Crystal, Symmetry, Functional, Result
Rb₃BS₃, No. 14, r²SCAN+rVV10 and r²SCAN, electron Frohlich coupling 9.19; hole Frohlich coupling 8.91; mean longitudinal polar phonon 23 meV
Ca₃ZnO₄, No. 31, r2SCAN meta-GGA, electron Frohlich coupling 1.81; electron polaron binding 122 meV; electron polaron mass 0.60 m_e; hole Frohlich coupling 5.48; hole polaron binding 396 meV; mean longitudinal polar phonon 66 meV
La2Ti2O7, Cmc21, r2SCAN meta-GGA, electron Frohlich coupling 4.03; electron polaron binding 274 meV; mean longitudinal polar phonon 66 meV
Ca₂Zr₃O₈, No. 12, r2SCAN meta-GGA, electron Frohlich coupling 3.14; electron polaron binding 243 meV; electron polaron mass 2.4 m_e; mean longitudinal polar phonon 75 meV
K2Pb(OH)6, R-3, r2SCAN meta-GGA, electron Frohlich coupling 2.73; electron polaron binding 126 meV; electron polaron mass 0.87 m_e; hole Frohlich coupling 8.25; mean longitudinal polar phonon 44 meV
CaCu₂SnS₄, No. 121, r2SCAN meta-GGA, electron Frohlich coupling 0.388; electron polaron binding 14 meV; electron polaron mass 0.26 m_e; mean longitudinal polar phonon 35 meV
NaC2O3N2H3, P21/m, r2SCAN meta-GGA, electron Frohlich coupling 6.29; hole Frohlich coupling 3.64; hole polaron binding 211 meV; hole polaron mass 4.6 m_e; mean longitudinal polar phonon 56 meV
PtSe, No. 84, r2SCAN meta-GGA, electron Frohlich coupling 0.106; electron polaron binding 1.6 meV; electron polaron mass 0.50 m_e; hole Frohlich coupling 0.128; hole polaron binding 2.0 meV; hole polaron mass 0.71 m_e
Ba₅Si₂N₆, No. 19, r2SCAN meta-GGA, electron Frohlich coupling 1.94; electron polaron binding 89 meV; electron polaron mass 1.2 m_e; mean longitudinal polar phonon 45 meV
Ba₂La₂Se₅, No. 64, r²SCAN+rVV10 and r²SCAN, electron Frohlich coupling 2.33; electron polaron binding 54 meV; electron polaron mass 1.5 m_e; mean longitudinal polar phonon 23 meV
CuScOTe, P4/nmm, r2SCAN meta-GGA, electron Frohlich coupling 2.12; electron polaron binding 64 meV; electron polaron mass 3.0 m_e; hole Frohlich coupling 1.15; hole polaron binding 36 meV; hole polaron mass 0.61 m_e
zirconium nickel stannide half-Heusler, -, r2SCAN meta-GGA, electron Frohlich coupling 0.196; electron polaron binding 6.2 meV; electron polaron mass 0.63 m_e; hole Frohlich coupling 0.240; hole polaron binding 7.6 meV; hole polaron mass 1.0 m_e
Ag₂MgSiSe₄, No. 121, r²SCAN+rVV10 and r²SCAN, electron Frohlich coupling 0.362; electron polaron binding 12 meV; electron polaron mass 0.18 m_e; mean longitudinal polar phonon 33 meV
rubidium hexafluorohafnate(IV) (Rb₂HfF₆), No. 164, r2SCAN meta-GGA, electron Frohlich coupling 6.36; mean longitudinal polar phonon 32 meV
CaFe2O4-type strontium yttrate, -, r2SCAN meta-GGA, electron Frohlich coupling 2.82; electron polaron binding 185 meV; electron polaron mass 1.5 m_e; mean longitudinal polar phonon 63 meV
NaNd3GeS7, P63, r2SCAN meta-GGA, electron Frohlich coupling 1.72; electron polaron binding 57 meV; electron polaron mass 1.2 m_e; hole Frohlich coupling 2.31; hole polaron binding 77 meV; hole polaron mass 2.5 m_e
LiErW₂O₈, No. 13, r2SCAN meta-GGA, electron Frohlich coupling 7.89; hole Frohlich coupling 6.43; mean longitudinal polar phonon 50 meV
LiSr₃SbO₆, No. 167, r2SCAN meta-GGA, electron Frohlich coupling 2.26; electron polaron binding 136 meV; electron polaron mass 0.66 m_e; hole Frohlich coupling 5.42; hole polaron binding 341 meV; mean longitudinal polar phonon 58 meV
K₃WO(SH)S₃, No. 31, r²SCAN+rVV10 and r²SCAN, electron Frohlich coupling 4.91; electron polaron binding 132 meV; mean longitudinal polar phonon 25 meV
CuC₃N₃H₄Cl, No. 2, r²SCAN+rVV10 and r²SCAN, electron Frohlich coupling 3.48; electron polaron binding 89 meV; electron polaron mass 7.1 m_e; hole Frohlich coupling 5.53; mean longitudinal polar phonon 24 meV
La2GaN3, C2/c, r2SCAN meta-GGA, electron Frohlich coupling 1.69; electron polaron binding 99 meV; electron polaron mass 1.4 m_e; mean longitudinal polar phonon 57 meV
NbS₄, No. 15, r²SCAN+rVV10 and r²SCAN, electron Frohlich coupling 0.152; electron polaron binding 5.1 meV; electron polaron mass 0.65 m_e; mean longitudinal polar phonon 33 meV
CaCu2S2, P-3m1, r2SCAN meta-GGA, electron Frohlich coupling 0.503; electron polaron binding 19 meV; electron polaron mass 0.24 m_e; hole Frohlich coupling 0.888; hole polaron binding 33 meV; hole polaron mass 0.85 m_e
hexagonal K2SiF6, P63mc, r2SCAN meta-GGA, electron Frohlich coupling 4.99; electron polaron binding 213 meV; electron polaron mass 2.1 m_e; hole Frohlich coupling 20.8; mean longitudinal polar phonon 40 meV